Computed values

Crystal  Symmetry  System  Method  Remark  Result
Sc8PSe3S3  R-3m  -  r2SCAN meta-GGA  -  electrons per atom (filled shells, S 3p) 4.7; band centre from the Fermi level (filled shells, S 3p) -5.71 eV
K2Pb2O3  I2_13  -  r2SCAN shifted to the HSE06 gap  -  direct absorption at 589 nm 0.00 per μm; efficiency of an ideal solar cell 0.5 μm thick by direct absorption 12.1 %
Y3Ni4Al2  C2/m  -  r2SCAN meta-GGA  -  permittivity at 633 nm (ε1) -4.2; permittivity at 633 nm (ε2) 18
Rh2CuGe  P4/mmm  -  r2SCAN meta-GGA  -  colour CIELAB (L*) 77; colour CIELAB (a*) 1; colour CIELAB (b*) 0.00; colour CIELAB (C*) 1
a-La0.6Si0.4O1.03N0.44/4H-SiC gate stack  -  -  r2SCAN with hybrid band edges  a learned potential made the glass; this method failed a lab check: barrier for electrons  electron barrier 0.777 eV
MgV3Si2O8  R-3m  -  r2SCAN meta-GGA  -  density 4.40 g/cm³; energy above competing phases 16 meV/atom; cohesive energy 6.13 eV/atom
Tl2CuCrBr6  Fm-3m  -  HSE06 hybrid DFT  -  sizes of the largest moments within atomic spheres (Cr) 3.02 μB
MgGeN2  Pna2_1  temperature: 300  Boltzmann equation in PET-MAD, on a structure that the potential relaxed and DFT didn't  -  mean lattice thermal conductivity at 300 K by the Boltzmann equation in a learned potential 63.33 W/(m K); lattice thermal conductivity in its best direction at 300 K by the Boltzmann equation in a learned potential 67.85 W/(m K); lattice thermal conductivity in its worst direction at 300 K by the Boltzmann equation in a learned potential 60.38 W/(m K); ratio of the best direction's lattice thermal conductivity to the worst's at 300 K by the Boltzmann equation in a learned potential 1.12; mean lattice thermal conductivity with one isotope of each element at 300 K by the Boltzmann equation in a learned potential 69.68 W/(m K); mean width of the phonons, as a share of their frequency, at 300 K by the Boltzmann equation in a learned potential 0.41 %
AgZnF5  C2/c  -  r2SCAN meta-GGA  -  theoretical band gap 0.23 eV
Na2Cu2PuTe4  C2/m  -  r2SCAN+rVV10  -  states at the Fermi level 0.36 per eV per atom
ZrAu3  Pmmn  -  r2SCAN meta-GGA  -  shear modulus 47.7 GPa; Young's modulus 130 GPa; Poisson ratio 0.36; density 15.5 g/cm³; hydrostatic bulk modulus 158 GPa; universal anisotropy index 0.48
Hf2FeCu  P4/mmm  -  r2SCAN meta-GGA  -  elastic Debye temperature 303.7 K